RhKP [P4/nmm, tetragonal] (compare: mixture) was studied in RPBE against the same mixture, where its energy in RPBE above the mixture of its competing phases equals -3 meV per atom.
Within RPBE against the same mixture, La2NaPS2 [P-3m1, trigonal] (compare: mixture) is found to have an energy in RPBE above the mixture of its competing phases of 3 meV per atom.
Pa2Ru2Sn [P4/mbm] (compare: mixture) was studied in RPBE against the same mixture, where its energy in RPBE above the mixture of its competing phases equals -29 meV per atom.